Calculations on GaMnY [P63/mmc] with r²SCAN yield a unit cell volume of 125.5 Å³ and a number of atoms in the cell of 6.

With SevenNet-0 (machine-learned potential), we obtain for HfGeSi2O8 [I-4m2] a volume of the unit cell (24 atoms) of 248.6 Å³.

With PBE+U, we obtain for W2CrTlO8 [P-3m1] a unit cell volume (Z = 1) of 222.2 Å³.

Calculations on Cs2Cu2TiSe4 [P42/mcm] with r²SCAN yield a cell volume of 497.3 Å³ and a number of formula units Z of 2.

With r²SCAN+rVV10, we obtain for Ru4NbHf5 [P4/mmm] a volume of the unit cell (10 atoms) of 172.9 Å³.

With GGA-PBE, we obtain for BiLi3O4 [Pmn21] a volume of the unit cell of 198.0 Å³, a number of formula units Z of 2 and a volume per atom of 12.37 Å³.

With r²SCAN+rVV10, we obtain for Y4AgSe3 [R-3m] a cell volume V (hexagonal axes, Z = 3) of 583.0 Å³ and a volume per atom of 24.29 Å³.

With r²SCAN, we obtain for ZrHf2Sb [P42/mmc] a unit-cell volume of 173.0 Å³ and a number of formula units Z of 2.

With r²SCAN, we obtain for In2Ba3Te4 [P-3m1] a unit cell volume of 361.6 Å³ and a number of atoms in the cell of 9.

Calculations on Be2SiO4 (beryllium orthosilicate) [I-42d] with r²SCAN yield a unit cell volume (Z = 4) of 227.6 Å³.

Calculations on ZnLaSbS [R-3m] with r²SCAN yield a cell volume (hexagonal axes) of 647.7 Å³ and a number of formula units Z of 6.

Calculations on Pt2SrBaGe6 [Amm2] with r²SCAN yield a unit cell volume (20 atoms) of 422.9 Å³.

With GGA-PBEsol, we obtain for LuLaMgSiO6 [R3] a cell volume V (hexagonal axes, 30 atoms) of 318.5 Å³.

Calculations on Mn2Ge [I4/mmm] with PET-OMat-S (machine-learned potential) yield a cell volume V of 162.3 Å³, a number of formula units Z of 4 and a volume per atom of 13.52 Å³.

With r²SCAN, we obtain for Fe4NdB4 [P42/n] a volume of the unit cell (18 atoms) of 195.5 Å³ and a volume per atom of 10.86 Å³.

Calculations on CuKF2 [I-42d] with r²SCAN yield a unit cell volume (Z = 4) of 245.4 Å³.

Calculations on L21 SnTiNi2 with r²SCAN+D4 yield a volume of the unit cell (Z = 4) of 221.4 Å³.

Calculations on Ga2CuAgTe3S [Cm] with r²SCAN yield a unit cell volume (Z = 2) of 423.1 Å³.

With optB86b-vdW, we obtain for MoN2 (molybdenum dinitride) [P63/mmc] a conventional cell volume (6 atoms) of 56.66 Å³ and a volume per atom of 9.443 Å³.

Calculations on Pt5P5HS5Cl2 [Cc] with r²SCAN yield a cell volume V (Z = 4) of 1490 Å³.

With r²SCAN+rVV10, we obtain for BiCsS2 [R-3m] a cell volume (hexagonal axes, Z = 3) of 361.3 Å³.

With HSEsol, we obtain for LiNiRhSc [F-43m] a unit cell volume of 216.8 Å³ and a number of atoms in the cell of 16.

Calculations on CdSc2S4 thiospinel with DFT-LDA yield a cell volume V of 1184 Å³ and a number of atoms in the cell of 56.

Calculations on Ag2SbAlTe4 [I-4] with DFT-LDA yield a conventional cell volume of 512.1 Å³ and a number of atoms in the cell of 16.